First-principles data

| Compound | Space group | Case | Functional | Remark | ΔEf [eV] |
|---|---|---|---|---|---|
| trigonal Al6Cu2NiPt | #156 | neutral Al vacancy defect (site 3 of 6), 30-atom cell, from the pure elements | MS1 | doubtful: it includes the strain energy of another functional's geometry | 1.8 |
| Hf2NiAl3 | P63/mmc | neutral Al-on-Ni antisite, 36-atom cell, from the pure elements | SCAN+rVV10 | doubtful: it includes the strain energy of another functional's geometry | 0.4 |